{"compound": "trigonal Ni10P3Sn", "space_group": "P-3m1", "method": "r²SCAN", "permittivity at 633 nm (ε1)": -3.0, "permittivity at 633 nm (ε2)": 18}
{"compound": "Rb2LiAsO4", "space_group": "Cmc21", "system": "at 300 K", "method": "r²SCAN", "lattice thermal conductivity (a) [W/(m K)]": 1.2, "lattice thermal conductivity (b) [W/(m K)]": 0.73, "lattice thermal conductivity (c) [W/(m K)]": 0.97}